La2N2S in C2/c, electrons by HSE06 with spin–orbit coupling → Seebeck coefficient α for a doping density of 1e+18/cm³ at 300 K -504 μV/K, Seebeck coefficient α for a doping density of 1e+19/cm³ at 300 K -319 μV/K, Seebeck coefficient α for a doping density of 1e+20/cm³ at 300 K -186 μV/K, Seebeck coefficient α for a doping density of 1e+21/cm³ at 300 K -80 μV/K
Bi4SnTe7 in No. 164, (0001)-oriented surface, terminated by Te over Bi, Te and Bi, from the bulk band edges by HSE06 → surface ionisation energy 5.2 eV
cubic InP(111)B on hexagonal YSF(0001) by r2SCAN+rVV10 with HSE06 band edges → valence band offset (film relative to the substrate) 1.98 eV, conduction band offset (film relative to the substrate) -0.174 eV
Li2CaTa2O7 in No. 63 by r2SCAN shifted to the HSE06 gap → refractive index n (λ → ∞) 2.00, high-frequency dielectric constant 3.99, RI at 589 nm 2.04, Δn(λ → ∞) 0.040, birefringence (λ = 589 nm) 0.038, Abbe number 32